Calculated properties

Calculations on Y<sub>2</sub>AgAu<sub>4</sub>Al<sub>3</sub> [P-4m2, #115] with r2SCAN yield a ratio of absorption cross-section to particle volume for a small sphere suspended in water at wavelengths of 400 to 700 nm of 30 μm²/μm³ and a ratio of absorption cross-section to particle volume for a small sphere suspended in water at wavelengths of 700 to 1350 nm of 3.9 μm²/μm³.
Calculations on Zr<sub>5</sub>MoRh<sub>4</sub> [P4/mmm, #123] with r2SCAN yield a ratio of absorption cross-section to particle volume for a small sphere suspended in water at wavelengths of 400 to 700 nm of 15 μm²/μm³ and a ratio of absorption cross-section to particle volume for a small sphere suspended in water at wavelengths of 700 to 1350 nm of 5.0 μm²/μm³.
With r2SCAN+rVV10, we obtain for UBa₂Se₂S₂ [I4/mmm, No. 139] a ratio of absorption cross-section to particle volume for a small sphere suspended in water at wavelengths of 400 to 700 nm of 2.9 μm²/μm³ and a ratio of absorption cross-section to particle volume for a small sphere suspended in water at wavelengths of 700 to 1350 nm of 1.3 μm²/μm³.
Calculations on Ti5Fe4Ni [P4/mmm] with r2SCAN yield a ratio of absorption cross-section to particle volume for a small sphere suspended in water at wavelengths of 400 to 700 nm of 9.5 μm²/μm³ and a ratio of absorption cross-section to particle volume for a small sphere suspended in water at wavelengths of 700 to 1350 nm of 4.9 μm²/μm³.
With r2SCAN, we obtain for Sr2Au4InSi3 [P-4m2] a ratio of absorption cross-section to particle volume for a small sphere suspended in water at wavelengths of 400 to 700 nm of 22 μm²/μm³ and a ratio of absorption cross-section to particle volume for a small sphere suspended in water at wavelengths of 700 to 1350 nm of 7.1 μm²/μm³.
Calculations on Ba<sub>2</sub>AgZn<sub>2</sub>Al [Ibam, #72] with r2SCAN yield a ratio of absorption cross-section to particle volume for a small sphere suspended in water at wavelengths of 400 to 700 nm of 25 μm²/μm³ and a ratio of absorption cross-section to particle volume for a small sphere suspended in water at wavelengths of 700 to 1350 nm of 5.2 μm²/μm³.
With r2SCAN, we obtain for BaCa4Au5 [P4/mmm] a ratio of absorption cross-section to particle volume for a small sphere suspended in water at wavelengths of 400 to 700 nm of 34 μm²/μm³ and a ratio of absorption cross-section to particle volume for a small sphere suspended in water at wavelengths of 700 to 1350 nm of 6.2 μm²/μm³.
With r2SCAN, we obtain for Nb4CoGa [P4/mcc] a ratio of absorption cross-section to particle volume for a small sphere suspended in water at wavelengths of 400 to 700 nm of 11 μm²/μm³ and a ratio of absorption cross-section to particle volume for a small sphere suspended in water at wavelengths of 700 to 1350 nm of 3.7 μm²/μm³.
With r2SCAN, we obtain for La<sub>3</sub>Pt<sub>2</sub>Sn<sub>3</sub> [Cmcm, #63] a ratio of absorption cross-section to particle volume for a small sphere suspended in water at wavelengths of 400 to 700 nm of 15 μm²/μm³ and a ratio of absorption cross-section to particle volume for a small sphere suspended in water at wavelengths of 700 to 1350 nm of 5.4 μm²/μm³.
With r2SCAN, we obtain for Hf2Ni3AgAl2 [P3m1] a ratio of absorption cross-section to particle volume for a small sphere suspended in water at wavelengths of 400 to 700 nm of 12 μm²/μm³ and a ratio of absorption cross-section to particle volume for a small sphere suspended in water at wavelengths of 700 to 1350 nm of 7.4 μm²/μm³.
Calculations on La<sub>2</sub>PdSn<sub>8</sub> [P4/mmm, #123] with r2SCAN yield a ratio of absorption cross-section to particle volume for a small sphere suspended in water at wavelengths of 400 to 700 nm of 13 μm²/μm³ and a ratio of absorption cross-section to particle volume for a small sphere suspended in water at wavelengths of 700 to 1350 nm of 2.5 μm²/μm³.
Calculations on NbRh<sub>2</sub>Pt<sub>6</sub> [P4<sub>2</sub>/mnm, #136] with r2SCAN yield a ratio of absorption cross-section to particle volume for a small sphere suspended in water at wavelengths of 400 to 700 nm of 8.1 μm²/μm³ and a ratio of absorption cross-section to particle volume for a small sphere suspended in water at wavelengths of 700 to 1350 nm of 3.0 μm²/μm³.